Task: estimate the r2SCAN meta-GGA result for In5MnCa [P4/mmm].
Answer: incompressibility 46 GPa

Task: estimate the HSE06 hybrid DFT result for AlRuSr2O6 [Fm-3m] (under biaxial strain of +1.5% in the (001) plane, other dimensions fixed) (remark: not the ground state).
Answer: net magnetic moment μ 0.30 μ_B/atom

Task: estimate the HSE06 hybrid DFT result for Ti(TeO3)2 [P21/c].
Answer: electronic dielectric constant 4.21, refraction index 2.05, double refraction 0.145, R (below Eg) 0.119 and electronic polarizability 17.0 Å³ per formula unit

Q: What does r²SCAN+rVV10 give for MgCdZnP2 [P3m1]?
A: The G is 28 GPa and the Young's modulus (Y) is 75 GPa.

Q: What does r²SCAN+U+rVV10 give for V6O5F19 [P1]?
A: The Bader volume averaged over V sites is 6.4 Å³, the Bader volume averaged over O sites is 13.6 Å³ and the Bader volume averaged over F sites is 13.8 Å³.

Q: What does DFT-LDA give for NiSrSeO6 [P312] (remark: without LO-TO splitting)?
A: The highest-frequency Γ mode without LO–TO splitting is 718 cm^-1.

Q: What does r2SCAN meta-GGA give for Ga4Au3Ca [P4/mmm]?
A: The ρ × λ (worst axis) is 19.0 ×10⁻¹⁶ Ω m².

Q: What does r2SCAN meta-GGA give for PtRu5CoNb5 [Imm2]?
A: The density of states within about 0.4 eV of the Fermi energy is 0.856 states/eV per atom.

Q: What does r²SCAN+U+rVV10 give for VScO2Cl2 [Pmm2]?
A: The hole density-of-states effective mass is 6.2 m0, the 300 K effective density of valence-band states NV is 3.9e+20 cm^-3 and the energy separation to the next valence band of the same spin is 0.37 eV.

Task: estimate the r2SCAN meta-GGA result for Ge3O4 [Pbam].
Answer: modulus of rigidity (Hill average) 35.46 GPa, isotropic Young's modulus in the Voigt–Reuss–Hill (VRH) scheme 92.41 GPa, isotropic Poisson ratio (VRH) 0.303, longitudinal sound speed in the polycrystalline material 4.936 km/s and transverse acoustic velocity vT in polycrystalline form 2.624 km/s

Task: estimate the r²SCAN + SOC result for holes in the valence band of Sr3Li4Si2N6 [C2/m].
Answer: peak τ-scaled power factor σS²/τ at 300 K 12 ×10¹⁰ W/(m K² s), peak τ-scaled power factor σS²/τ at 600 K 25 ×10¹⁰ W/(m K² s) and peak τ-scaled power factor σS²/τ at 900 K 35 ×10¹⁰ W/(m K² s)

Q: What does r²SCAN with HSE06 band edges give for a missing P atom in RhSbP [P21/c]?
A: The transition level ε(0/-1) measured from the VBM is 0.01 eV and the transition level ε(0/-1) measured down from the CBM is 0.73 eV.

Task: estimate the SevenNet-l3i5 (machine-learned potential) result for Zr4C3 [R-3m].
Answer: c44 73.76 GPa, isotropic Poisson ratio (VRH) 0.267, longitudinal sound speed in the polycrystalline material 6.835 km/s, transverse acoustic velocity vT in polycrystalline form 3.855 km/s and θD from elastic constants 518.3 K

Task: estimate the DFT (PBEsol) result for ZnCdMg2O4 [P3m1] (under biaxial strain of +2.4% in the (0001) plane, other dimensions fixed) (remark: without LO-TO splitting).
Answer: highest-frequency Γ mode without LO–TO splitting 574 cm^-1

Q: What does r²SCAN+rVV10 give for tricesium bismuthide (Cs3Bi) [Fm-3m]?
A: The Bader volume averaged over Cs sites is 41.4 Å³ and the Bader volume averaged over Bi sites is 71.6 Å³.

Task: estimate the r²SCAN+rVV10 result for BiIrZr [F-43m].
Answer: enthalpy of formation -0.78 eV per atom